ZrGeO4 (space group I41/a)
functional: vdW-DF-cx
elastic constant C33: 321 GPa
elastic constant C44: 76.6 GPa
elastic constant C66: 94.7 GPa

AgYbGe (space group P6̄2m)
functional: vdW-DF-cx
elastic constant C33: 109 GPa
elastic constant C44: 56.0 GPa
elastic constant C66: 34.1 GPa
measured: C33 39.7 GPa (hexagonal, single crystal, 4.2 K, zero field, ultrasonic phase comparison), C44 34.4 GPa (single crystal, 4.2 K, zero magnetic field, ultrasonic phase comparison), C66 25 GPa (single crystal, 4.2 K, zero magnetic field, ultrasonic phase comparison)

silver (space group Fm3̄m)
functional: vdW-DF2
elastic constant C33: 73.3 GPa
elastic constant C44: 22.7 GPa
elastic constant C66: 22.7 GPa
measured: C44 46.1 GPa (fcc, 298 K)

ordered Zr₂.₅Ti₀.₅Si₂ (space group P4/m)
functional: DFT-PBEsol
elastic constant C33: 205.2 GPa
elastic constant C44: 118.2 GPa
Poisson's ratio (Hill average): 0.228
longitudinal speed of sound in a polycrystal: 6.864 km/s
transverse speed of sound in a polycrystal: 4.073 km/s
elastic Debye temperature: 515.0 K

NbAgGe2 (space group P4/nmm)
functional: DFT-PBEsol
elastic constant C33: 207.8 GPa
elastic constant C44: 61.19 GPa
Poisson's ratio (Hill average): 0.303
longitudinal speed of sound in a polycrystal: 5.128 km/s
transverse speed of sound in a polycrystal: 2.727 km/s
elastic Debye temperature: 357.2 K

alpha-chromium
functional: AM05
elastic constant C33: 540 GPa
elastic constant C44: 108 GPa
elastic constant C66: 108 GPa
measured: C44 99 GPa (bcc, 298 K)

B3 aluminum phosphide
functional: PBE+D3
elastic constant C33: 130 GPa
elastic constant C44: 61.8 GPa
elastic constant C66: 61.8 GPa

rock-salt potassium chloride
functional: BEEF-vdW
elastic constant C33: 38.9 GPa
elastic constant C44: 6.6 GPa
elastic constant C66: 6.6 GPa
measured: C44 6.2 GPa (rock-salt, single crystal, 293 K)

Co₂NiSiGe (space group P6̄m2)
functional: DFT-HSE06
elastic constant C33: 377.4 GPa
elastic constant C44: 93.91 GPa
Poisson's ratio (Hill average): 0.338
longitudinal speed of sound in a polycrystal: 6.263 km/s
transverse speed of sound in a polycrystal: 3.102 km/s
elastic Debye temperature: 454.7 K

ZnW₄GeC₂ (space group P6̄m2)
functional: DFT-PBEsol
elastic constant C33: 335.1 GPa
elastic constant C44: 139.3 GPa
Poisson's ratio (Hill average): 0.299
longitudinal speed of sound in a polycrystal: 5.161 km/s
transverse speed of sound in a polycrystal: 2.766 km/s
elastic Debye temperature: 390.6 K

InRu₄Sc₅ (space group P4/mmm)
functional: DFT-r2SCAN
elastic constant C33: 154.9 GPa
elastic constant C44: 49.26 GPa
Poisson's ratio (Hill average): 0.305
longitudinal speed of sound in a polycrystal: 5.223 km/s
transverse speed of sound in a polycrystal: 2.768 km/s
elastic Debye temperature: 354.5 K

ordered Ti₂CS₀.₅Se₀.₅ (space group P6̄m2)
functional: DFT-PBEsol
elastic constant C33: 360.1 GPa
elastic constant C44: 166.6 GPa
Poisson's ratio (Hill average): 0.202
longitudinal speed of sound in a polycrystal: 8.287 km/s
transverse speed of sound in a polycrystal: 5.063 km/s
elastic Debye temperature: 716.2 K